{"formula": "Sc2HfAlC", "sg": "P4/mmm, no. 123", "xc": "r²SCAN", "volume of the unit cell [Å³]": 89.40, "number of formula units Z": 1, "volume per atom [Å³]": 17.88}
{"formula": "Cr2Te2Se", "sg": "R-3m, no. 166", "xc": "r2SCAN+rVV10", "volume of the unit cell (hexagonal axes, 15 atoms) [Å³]": 357.4}
{"formula": "InNbO4", "sg": "P2/c", "xc": "OFR2", "volume of the unit cell [Å³]": 144.7, "number of formula units Z": 2, "volume per atom [Å³]": 12.06}
{"formula": "MgSn2HgTe4", "sg": "P2/m", "xc": "GGA-PBEsol", "volume of the unit cell [Å³]": 230.5, "number of formula units Z": 1}
{"formula": "LaVN2", "sg": "P3121, no. 152", "xc": "GGA-PBEsol", "volume of the unit cell (12 atoms) [Å³]": 174.2, "volume per atom [Å³]": 14.52}
{"formula": "Al4HfZrC5", "sg": "R3m, no. 160", "xc": "GGA-PBEsol", "volume of the unit cell (hexagonal axes, Z = 3) [Å³]": 389.2}
{"formula": "In5Al3Te8", "sg": "C2, no. 5", "xc": "r²SCAN", "volume of the unit cell (32 atoms) [Å³]": 1026}
{"formula": "Si4Ge3C", "sg": "P-43m, no. 215", "xc": "GFN1-xTB (tight binding)", "volume of the unit cell [Å³]": 155.9, "number of atoms in the cell": 8, "volume per atom [Å³]": 19.49}
{"formula": "Cs2ZrF6", "sg": "P-3m1, no. 164", "xc": "MACE-MPA-0 (machine-learned potential)", "volume of the unit cell (9 atoms) [Å³]": 195.6}
{"formula": "NiPdAuZn3", "sg": "I4/mmm, no. 139", "xc": "r²SCAN", "volume of the unit cell (Z = 4) [Å³]": 328.6, "volume per atom [Å³]": 13.69}
{"formula": "BaSrCdAs2", "sg": "P3m1, no. 156", "xc": "GGA-PBE", "volume of the unit cell (5 atoms) [Å³]": 161.1}
{"formula": "ZrTiAgCu", "sg": "P4mm, no. 99", "xc": "r²SCAN", "volume of the unit cell (4 atoms) [Å³]": 68.36, "volume per atom [Å³]": 17.09}
{"formula": "ZrWC2", "sg": "P-6m2", "xc": "GGA-PBEsol", "volume of the unit cell [Å³]": 46.10, "number of atoms in the cell": 4, "volume per atom [Å³]": 11.53}
{"formula": "Zr6Ni7Al16", "sg": "Fm-3m", "xc": "r²SCAN", "volume of the unit cell [Å³]": 1735, "number of formula units Z": 4}
{"formula": "Fr2CuBr5", "sg": "P4/mmm, no. 123", "xc": "mBEEF", "volume of the unit cell (8 atoms) [Å³]": 331.5}
{"formula": "Pb4GeSe5", "sg": "I4, no. 79", "xc": "r²SCAN", "volume of the unit cell [Å³]": 568.9, "number of formula units Z": 2}
{"formula": "FeCo5", "sg": "P-62m", "xc": "r²SCAN", "volume of the unit cell (6 atoms) [Å³]": 65.16}
{"formula": "Ru2CoAl3", "sg": "P4/mmm, no. 123", "xc": "WC", "volume of the unit cell (6 atoms) [Å³]": 76.34}
{"formula": "YRuB2", "sg": "Pnma, no. 62", "xc": "r²SCAN", "volume of the unit cell [Å³]": 199.0, "number of atoms in the cell": 16, "volume per atom [Å³]": 12.44}
{"formula": "HfTiZr2O8", "sg": "P-1", "xc": "MACE-MPA-0 (machine-learned potential)", "volume of the unit cell [Å³]": 149.9, "number of formula units Z": 1}
{"formula": "delta′-Ti2N", "xc": "GGA-PBEsol", "volume of the unit cell [Å³]": 148.1, "number of formula units Z": 4, "volume per atom [Å³]": 12.34}
{"formula": "In2GaSc2Sb5", "sg": "Imm2", "xc": "MACE-MPA-0 (machine-learned potential)", "volume of the unit cell (20 atoms) [Å³]": 696.0}
{"formula": "Ca8CrGe7O24", "sg": "P-1, no. 2", "xc": "r2SCANh", "volume of the unit cell [Å³]": 410.8, "number of formula units Z": 1}
{"formula": "HfZr2PS4", "sg": "R-3m, no. 166", "xc": "r²SCAN", "volume of the unit cell (hexagonal axes, Z = 3) [Å³]": 538.1}